Computed values

Crystal & Symmetry & Theory & Unit cell volume [Å³] & Number of formula units Z \\
\hline
HgAu2O2 & P4_12_12, #92 & r2SCAN+rVV10 & 321.0 & 4 \\